Computed values

Crystal & Symmetry & Method & Result \\
\hline
orthorhombic ClNSi & Pmmn & DFT-r2SCAN & optical permittivity ε$_{opt}$ 3.92 \\
monoclinic LiNaO$_4$W & Cc & DFT-r2SCAN & optical permittivity ε$_{opt}$ 2.51; wavenumber of the softest optical phonon 41 cm-1; highest optical phonon frequency for q → 0 including the nonanalytic term 963 cm-1; vibrational frequency of lithium moving in phase with its own copies 433 cm-1 \\
tetragonal Be$_2$ISb & I-42d & DFT-r2SCAN & optical permittivity ε$_{opt}$ 7.13 \\
CsLiCaS2 & I-4m2 & DFT-r2SCAN & optical permittivity ε$_{opt}$ 3.43; wavenumber of the softest optical phonon 37 cm-1; highest optical phonon frequency for q → 0 including the nonanalytic term 378 cm-1; vibrational frequency of lithium moving in phase with its own copies 287 cm-1 \\